- Mn5Ga6 (C2/m): DFT-r2SCAN elastic constant C44 61.9 GPa, elastic constant C55 35.9 GPa, elastic constant C66 58.6 GPa, elastic constant C15 5.9 GPa, elastic constant C25 12.5 GPa, elastic constant C35 -32.8 GPa
- Sm2MgIrO6 (P21/c): PBEsol+U ε(0) 18
- C12H12Cu2N8 (P21/c): r2SCAN+rVV10 effective hole mass for density of states calculations 12 m₀, VB effective density of states at 300 K 1.1e+21 cm⁻³, E(VB) − E(VB−1) 0.00 eV
- LiZn3TaN4 (C2/m): DFT-r2SCAN theoretical lowest direct bandgap 1.53 eV
- Ta2Mn3Si (P63/mmc): DFT-r2SCAN N(E_F) 0.74 per eV per atom
- Ba2Rh3IrGe4 (P-4m2): DFT-r2SCAN orbital-resolved DOS at E_F for Ba 5d (eV⁻¹ per Ba atom) 0.16, orbital-resolved DOS at E_F for Rh 4d (eV⁻¹ per Rh atom) 0.20, orbital-resolved DOS at E_F for Ir 5d (eV⁻¹ per Ir atom) 0.19, orbital-resolved DOS at E_F for Ge 4s (eV⁻¹ per Ge atom) 0.034, orbital-resolved DOS at E_F for Ge 4p (eV⁻¹ per Ge atom) 0.19
- Ge6SiC (R3m), (11-20) surface plane, 9.5-Å-thick slab: DFT-HSE06 theoretical energy band gap 0.3 eV
- LaCuAu4Ga2 (R-3m): DFT-r2SCAN ⟨q_Bader⟩(La) 1.71 e, ⟨q_Bader⟩(Cu) 0.34 e, ⟨q_Bader⟩(Au) -0.78 e, ⟨q_Bader⟩(Ga) 0.53 e
- Zr2AuC (Cmcm): HISS density of states N(E) averaged over approximately E_F ± 0.2 eV 0.408 states/eV per atom
- BaSrNi2Si2 (P4mm): MACE-MPA-0 (machine-learned potential) frequency of the lowest Γ-point optical mode (negative values denote imaginary frequencies) 47.71 1/cm
- TiV2 (I4/mmm): r2SCAN+SOC V orbital magnetic moment (spin quantization axis along [1 −1 0]) -0.019 Bohr magnetons, V orbital moment for magnetization along the c axis -0.020 Bohr magnetons
- La3ZnAlS7 (P63): HISS+SOC theoretical largest E_g near the Fermi energy 3.632 eV, theoretical energy gap between occupied and unoccupied states 3.632 eV
- rhombohedral MgAl2Se4(0001) deposited on monoclinic NdNbO4(110), coincidence cell 2: r2SCAN+rVV10 with HSE06 band edges (remark: 4f levels left out) valence band offset E_v(film) − E_v(substrate) 0.610 eV, conduction band offset E_c(film) − E_c(substrate) -2.62 eV
- amorphous B0.78C0.13H0.09 (2.095 g/cm3): r2SCAN+rVV10 (remark: a learned potential made the glass; this method failed its lab check; its conductivities tend to be low) AF thermal conductivity at 300 K 1.32 W/(m·K), thermal diffusivity a (T = 300 K) 0.547 mm²/s
- RbTlGa2Cl8 (R-3): r2SCAN+rVV10 shifted to the HSE06 gap long-wavelength refractive index 1.73, electronic contribution to the dielectric constant 2.98, refractive index at a wavelength of 589 nm 1.75, Δn(λ → ∞) 0.017, Δn at 589 nm 0.018, reciprocal dispersive power 39
- Sc2Rh5AlB2 (P4/mbm): HSE06+SOC n_i at 300 K 9.6e+20 cm⁻³, n_i at 600 K 1e+21 cm⁻³, n_i at 900 K 1.1e+21 cm⁻³
- Sc3Cu2Ga (P4/mmm): DFT-r2SCAN orbital-resolved DOS at E_F for Sc 3d (eV⁻¹ per Sc atom) 0.84, orbital-resolved DOS at E_F for Cu 3d (eV⁻¹ per Cu atom) 0.12, orbital-resolved DOS at E_F for Ga 4s (eV⁻¹ per Ga atom) 0.022, orbital-resolved DOS at E_F for Ga 4p (eV⁻¹ per Ga atom) 0.26
- Sn(100) coating on Zr-terminated orthorhombic perovskite-structured SrZrO3(101): r2SCAN+rVV10 (remark: this method failed a lab check: a work of adhesion's change between two substrates) separation work 0.62 J m⁻², W_ad (capped at 2γ_metal) 0.62 J m⁻², θ_c 87 degrees
- ScZrMnNi3 (R3m): DFT-r2SCAN d_NN(Mn–Ni) 2.45 Å, d_NN(Sc–Ni) 2.86 Å, d_NN(Zr–Ni) 2.87 Å
- La2Zn2InGa (P3m1): DFT-r2SCAN K_0 62 GPa
- TaHfMoRh (P4mm), on the lattice of TaNbMoRh: DFT-PBEsol ρ_ab (phonon-limited, 300 K) 13.73 micro-ohm cm, phonon-limited resistivity along the c axis at 300 K 24.50 micro-ohm cm, electron-phonon coupling constant λ 0.209, electron mean free path at 300 K 14.80 nm
- ordered La3In0.8Ga0.2 (P4/mmm): DFT-r2SCAN number of 5d electrons per lanthanum atom in filled states 2.3, occupied La 5d band centre relative to E_F -1.05 eV, number of 4f electrons per lanthanum atom in filled states 0.1, occupied La 4f band centre relative to E_F -0.75 eV, number of 5s electrons per indium atom in filled states 1.2, occupied In 5s band centre relative to E_F -5.16 eV
- TiBeSi (Imma): DFT-r2SCAN K_0 159 GPa
- AmOBr (P4/nmm), at T = 300 K: r2SCAN+rVV10 cubic anharmonic force as a percentage of the harmonic force at classical thermal displacements 16, percentage contribution of four-phonon processes to the scattering of heat-carrying phonons 13, Wigner coherence term as a percentage of total κ_L 2